{"compound": "MnGa (001) (P4/mmm)/CoAl2O4 (100) (Fd-3m) Schottky contact", "method": "r2SCAN+rVV10 with HSE06 band edges", "remark": "this method failed a lab check: a barrier's change between two metals on one substrate", "electron injection barrier [eV]": 3.35, "hole injection barrier [eV]": 1.74}
{"compound": "ZrB2/Si (110) stack", "method": "r2SCAN with HSE06 band edges", "remark": "this method failed its lab check", "electron injection barrier [eV]": 0.39, "hole injection barrier [eV]": 0.72}
{"compound": "ZrCu5/InGaAs2 (110) stack", "method": "r2SCAN with HSE06 band edges", "remark": "this method failed its lab check", "electron injection barrier [eV]": -0.22, "hole injection barrier [eV]": 0.73}
{"compound": "LiYF4 (112) with a Bi (0001) overlayer", "method": "r2SCAN+rVV10 with HSE06 band edges", "electron injection barrier [eV]": 4.14}
{"compound": "Nb4AlC3 (0001) (P63/mmc)/AgGaSe2 (103) (I-42d) Schottky contact, coincidence cell 2", "method": "r2SCAN+rVV10 with HSE06 band edges", "remark": "this method failed a lab check: a barrier's change between two metals on one substrate", "electron injection barrier [eV]": 0.141, "hole injection barrier [eV]": 1.25}
{"compound": "W5Si3 (101) (I4/mcm)/SnWO4 (010) (Pnna) Schottky contact", "method": "r2SCAN+rVV10 with HSE06 band edges", "remark": "this method failed a lab check: a barrier's change between two metals on one substrate", "electron injection barrier [eV]": 0.14, "hole injection barrier [eV]": 1.64}
{"compound": "Au (111) (Fm-3m)/LiNbO3 (11-20) (R3c) Schottky contact", "method": "r2SCAN+rVV10 with HSE06 band edges", "remark": "this method failed a lab check: a barrier's change between two metals on one substrate", "electron injection barrier [eV]": 1.20, "hole injection barrier [eV]": 3.84}
{"compound": "Mg (0001) (P63/mmc)/La2Pd2O5 (110) (P42/m) Schottky contact", "method": "r2SCAN+rVV10 with HSE06 band edges", "remark": "this method failed a lab check: a barrier's change between two metals on one substrate", "electron injection barrier [eV]": 0.931, "hole injection barrier [eV]": 1.93}
{"compound": "W substituting for Ni at the NiSi0.5Ge0.5(10-1)/Si0.5Ge0.5(111) interface", "system": "1.88×10¹⁴ per cm²", "method": "HSE06", "remark": "a nearly equal site gives another shift; an idealized interface; the same calculation in r2SCAN failed its lab check", "electron Schottky barrier height [eV]": 0.55, "hole barrier height [eV]": 0.37}
{"compound": "Sr2TiO4 (001) with a Re (0001) overlayer", "method": "r2SCAN+rVV10 with HSE06 band edges", "remark": "the interface didn't stay intact", "electron injection barrier [eV]": 0.20}
{"compound": "C (0001) (P63/mmc)/SrN2O6 (111) (Pa-3) Schottky contact", "method": "r2SCAN+rVV10 with HSE06 band edges", "remark": "this method failed a lab check: a barrier's change between two metals on one substrate", "electron injection barrier [eV]": 0.696, "hole injection barrier [eV]": 5.09}
{"compound": "Zr2Ni (211) (I4/mcm)/KHoS2 (0001) (R-3m) Schottky contact", "method": "r2SCAN+rVV10 with HSE06 band edges", "remark": "this method failed a lab check: a barrier's change between two metals on one substrate; 4f levels left out", "electron injection barrier [eV]": 2.88, "hole injection barrier [eV]": 0.296}
{"compound": "I4/mcm Ta2Si(211) on F-43m InSb(110)", "method": "r2SCAN+rVV10 with HSE06 band edges", "remark": "this method failed a lab check: a barrier's change between two metals on one substrate", "electron injection barrier [eV]": -0.27, "hole injection barrier [eV]": 0.36}
{"compound": "Pt(111) on Nb2O5(110) (B-type pentoxide structure)", "method": "r2SCAN+rVV10 with HSE06 band edges", "electron injection barrier [eV]": 1.74}
{"compound": "Sm/CdTe (001) stack", "method": "r2SCAN with HSE06 band edges", "remark": "this method failed a lab check: a barrier's change between two contacts on one III–V crystal; this method failed a lab check: a barrier's change between two nitrides or other such compounds on Si or Ge; 4f levels left out", "electron injection barrier [eV]": -0.20, "hole injection barrier [eV]": 1.44}
{"compound": "CoAl(110) on MgF2(100) (rutile structure)", "method": "r2SCAN+rVV10 with HSE06 band edges", "electron injection barrier [eV]": 2.94}
{"compound": "single-layer WS2 in contact with Al (110)", "method": "r2SCAN+rVV10 with HSE06 band edges", "remark": "this method failed a lab check: a barrier's change between two contacts, against spectra", "electron injection barrier [eV]": 0.333, "hole injection barrier [eV]": 1.73}
{"compound": "fluorine in an interstitial site at the 4H-SiC(0001)/TiN(111) interface", "system": "3.05×10¹⁴ per cm²", "method": "HSE06", "remark": "the cell has a built-in field; an idealized interface; the same calculation in r2SCAN failed its lab check on Si and Ge", "electron Schottky barrier height [eV]": 2.29, "hole barrier height [eV]": 0.84}
{"compound": "PtSi (011) (Pnma)/TaVO5 (100) (Pnma) Schottky contact", "method": "r2SCAN+rVV10 with HSE06 band edges", "remark": "this method failed a lab check: a barrier's change between two metals on one substrate", "electron injection barrier [eV]": 0.0102, "hole injection barrier [eV]": 3.49}
{"compound": "Pd20Te7 (11-20) (R-3)/BaSe3 (100) (P-421m) Schottky contact", "method": "r2SCAN+rVV10 with HSE06 band edges", "remark": "this method failed a lab check: a barrier's change between two metals on one substrate", "electron injection barrier [eV]": 0.79, "hole injection barrier [eV]": 1.07}
{"compound": "VTc (110) (Pm-3m)/In2O3 (110) (Ia-3) Schottky contact", "method": "r2SCAN+rVV10 with HSE06 band edges", "remark": "this method failed a lab check: a barrier's change between two metals on one substrate", "electron injection barrier [eV]": -0.543, "hole injection barrier [eV]": 3.15}
{"compound": "Ti3O (0001) (P-31c)/CaIn2P2 (0001) (P63/mmc) Schottky contact", "method": "r2SCAN+rVV10 with HSE06 band edges", "remark": "this method failed a lab check: a barrier's change between two metals on one substrate", "electron injection barrier [eV]": 0.893, "hole injection barrier [eV]": 0.249}
{"compound": "MnSb (10-10) (P63/mmc)/NaBr (100) (Fm-3m) Schottky contact, coincidence cell 2", "method": "r2SCAN+rVV10 with HSE06 band edges", "remark": "this method failed a lab check: a barrier's change between two metals on one substrate", "electron injection barrier [eV]": 2.94, "hole injection barrier [eV]": 2.40}
{"compound": "Fm-3m NiSi2(111) on P-3m1 HfS2(0001)", "method": "r2SCAN+rVV10 with HSE06 band edges", "remark": "this method failed a lab check: a barrier's change between two metals on one substrate", "electron injection barrier [eV]": 0.209, "hole injection barrier [eV]": 1.64}
{"compound": "Rh3Te2/AlN (0001) stack", "method": "r2SCAN with HSE06 band edges", "remark": "this method failed its lab check", "electron injection barrier [eV]": 2.28, "hole injection barrier [eV]": 3.33}
{"compound": "HfSiS (001) (P4/nmm)/Si (100) (Fd-3m) Schottky contact", "method": "r2SCAN+rVV10 with HSE06 band edges", "remark": "this method failed a lab check: a barrier's change between two metals on one substrate", "electron injection barrier [eV]": 0.599, "hole injection barrier [eV]": 0.517}
{"compound": "NbB2 (0001) (P6/mmm)/Si3N4 (10-10) (P31c) Schottky contact", "method": "r2SCAN+rVV10 with HSE06 band edges", "remark": "this method failed a lab check: a barrier's change between two metals on one substrate", "electron injection barrier [eV]": 3.84, "hole injection barrier [eV]": 2.30}
{"compound": "CuTe (001) (Pmmn)/Cu2ZnGeS4 (103) (I-42m) Schottky contact", "method": "r2SCAN+rVV10 with HSE06 band edges", "remark": "this method failed a lab check: a barrier's change between two metals on one substrate", "electron injection barrier [eV]": 1.03, "hole injection barrier [eV]": 0.64}
{"compound": "Pd20Te7 (01-12) (R-3)/HgCdO2 (11-1) (C2/m) Schottky contact", "method": "r2SCAN+rVV10 with HSE06 band edges", "remark": "this method failed a lab check: a barrier's change between two metals on one substrate", "electron injection barrier [eV]": 0.16, "hole injection barrier [eV]": 1.69}
{"compound": "Mg in place of Ga at the interface of HfN(111) on GaN(0001)", "system": "2.85×10¹⁴ per cm²", "method": "r2SCAN", "remark": "another sort of site lies lower; the cell has a built-in field; a lone dopant may differ; an idealized interface; this method failed its lab check on Si and Ge", "electron Schottky barrier height [eV]": 1.58, "hole barrier height [eV]": 0.77}
{"compound": "NbRh3 (100) (Pm-3m)/PdS2 (001) (Pbca) Schottky contact", "method": "r2SCAN+rVV10 with HSE06 band edges", "remark": "this method failed a lab check: a barrier's change between two metals on one substrate", "electron injection barrier [eV]": 0.50, "hole injection barrier [eV]": 0.41}
{"compound": "Pd4S (001) (P-421c)/Dy2O3 (110) (Ia-3) Schottky contact", "method": "r2SCAN+rVV10 with HSE06 band edges", "remark": "this method failed a lab check: a barrier's change between two metals on one substrate; 4f levels left out", "electron injection barrier [eV]": 2.76, "hole injection barrier [eV]": 2.73}